Compound & Space group & System & Functional & Remark & Result \\
\hline
α-NaFeO2-type SrHfN$_{2}$ & R$\bar{3}$m, rhombohedral & missing Hf atom, in the growth that favours it most & r²SCAN with HSE06 band edges & further charges may be stable & energy of formation for net charge +4 with the electron chemical potential at the VBM 4.22 eV; energy of formation for net charge +2 with the electron chemical potential at the VBM 4.94 eV; energy of formation for net charge -3 with the electron chemical potential at the VBM 9.29 eV; energy of formation for net charge -4 with the electron chemical potential at the VBM 10.12 eV \\
rhombohedral yttrium oxyfluoride & R$\bar{3}$m, rhombohedral & substitutional Hf impurity at the Y site, in the growth that favours it most & r²SCAN with HSE06 band edges & - & energy of formation for net charge +1 with the electron chemical potential at the VBM -4.25 eV \\